Simulation summary

Calculations on tetragonal Ag₂AuS₂ (I4/mmm, tetragonal) with r2SCAN+rVV10 (remark: metallic, and in good metals electrons carry most of the heat) yield a bulk over shear modulus of 4.60, a longitudinal sound speed of 3.22 km/s, a transverse sound speed of 1.32 km/s, a mean sound speed of 1.50 km/s, a Debye temperature of 163 K and a minimum lattice thermal conductivity of 0.44 W/(m K).
Calculations on rhombohedral AgSbSeS (R3m, rhombohedral) with r2SCAN+rVV10 yield a gap slope with pressure of -19.6 meV/GPa, a calculated gap slope with log volume of 0.69 eV, a calculated least direct gap slope with log volume of 2.26 eV and a hydrostatic bulk modulus of 35.2 GPa.
Calculations on orthorhombic K₂NaLiO₂ (Ibam, orthorhombic) with r2SCAN yield a mean electron effective mass of 0.45 m_e.
Calculations on rock-salt thulium monotelluride (Fm-3m, cubic) (4f electrons not frozen in the core) with B3LYP yield a calculated band gap of 1.5 eV. Experimentally, it has a band gap of 0.3 eV (approximate value).
Calculations on Ni5Cu2Zn5 (C2/m) with r2SCAN yield a nearest neighbours (Ni–Zn) of 2.50 Å and a nearest neighbours (Ni–Cu) of 2.51 Å.
With r2SCAN+U+rVV10 and HSE06, we obtain for rhombohedral FeC₄O₄·2H₂O (R-3, rhombohedral) a static dielectric constant of 4.
With r2SCAN, we obtain for Cu5ZnGa2 (P4/mmm) an absorption of a small sphere in water (400 to 700 nm) of 20 μm²/μm³ and an absorption of a small sphere in water (700 to 1350 nm) of 1.4 μm²/μm³.
With DD-RSH-CAM, we obtain for a H interstitial defect in orthorhombic silver copper sulfide (Pnma, orthorhombic) a transition level above valence band (+1/-1) of 0.83 eV and a transition level below conduction band (+1/-1) of 0.51 eV.
With HSE06, we obtain for tetragonal Fr₂PdCl₅ (P4/mmm, tetragonal) a calculated band gap of 1.6 eV.
Calculations on monoclinic SrTi₄O₈ (C2/m, monoclinic) with r2SCAN+U yield an electron density of states mass of 4.6 m_e, an effective density of conduction states at 300 K of 2.5e+20 per cm³, a distance to the next conduction band of its spin of 0.01 eV, a hole mass of 3.8 m_e, a hole density of states mass of 4.6 m_e and an effective density of valence states at 300 K of 2.4e+20 per cm³.
With HSE06, we obtain for orthorhombic Ba₂MgInAl₆ (C222, orthorhombic) a formation energy of -0.3 eV/atom.
Calculations on rhombohedral IrPdBi₆ (R-3, rhombohedral) with r2SCAN+rVV10 yield a states at the Fermi level of 0.51 per eV per atom.